Computed values

r2SCAN, harmonic run on LaIrGe (No. 109) finished: maximum phonon wavenumber at the r2SCAN level = 247 1/cm, ω_min at cell-doubling q-points (r2SCAN, negative if imaginary) = 21 1/cm, edge wavenumber ratio ν_high/ν_low for the first gap in the r2SCAN lattice vibration spectrum (1 in the absence of a gap) = 1.39, one-dimensional root-mean-square displacement of germanium at 0 K from r2SCAN = 0.0409 Å, germanium phonon band centre ωav (r2SCAN) = 179 1/cm, ⟨F⟩_Ge (r²SCAN) = 154 N/m
r2SCAN, harmonic run on AuIn₂ (No. 225) finished: maximum phonon wavenumber at the r2SCAN level = 148 1/cm, ω_min at cell-doubling q-points (r2SCAN, negative if imaginary) = 30 1/cm, edge wavenumber ratio ν_high/ν_low for the first gap in the r2SCAN lattice vibration spectrum (1 in the absence of a gap) = 1, one-dimensional root-mean-square displacement of gold at 0 K from r2SCAN = 0.03715 Å, gold phonon band centre ωav (r2SCAN) = 81 1/cm, ⟨F⟩_Au (r²SCAN) = 93 N/m
r2SCAN, harmonic run on ZnInGaO₄ (No. 160) finished: maximum phonon wavenumber at the r2SCAN level = 672 1/cm, ω_min at cell-doubling q-points (r2SCAN, negative if imaginary) = 48 1/cm, edge wavenumber ratio ν_high/ν_low for the first gap in the r2SCAN lattice vibration spectrum (1 in the absence of a gap) = 1, one-dimensional root-mean-square displacement of indium at 0 K from r2SCAN = 0.033 Å, indium phonon band centre ωav (r2SCAN) = 173 1/cm, ⟨F⟩_In (r²SCAN) = 262 N/m